First-principles data

compound, space group, measured, theory, remark, formation energy [eV/atom]
epsilon-SnAg3, Pmmn, formation enthalpy -16.8 kJ/mol (298 K), r2SCAN meta-GGA, -, 0.0
Cd3ZnTe3Se, R3m, -, PET-OMAD-S (machine-learned potential), -, -0.4
C15H13NO3, P-1, -, r2SCAN+rVV10, -, -0.2
La2Rh6As3, P-62m, -, r2SCAN meta-GGA, -, -0.8
ZnCdMg2O4, P3m1, -, PBEsol+D3(BJ), -, -2.0
Co5As, Cmmm, -, r2SCAN meta-GGA, doubtful: it relaxed to a cell whose proportions differ from the given one's by over 8%, 0.1
LaYAsSe, R3m, -, r2SCAN+rVV10, -, -2.1
Mg2GaO5B, Pbam, -, r2SCAN meta-GGA, -, -2.7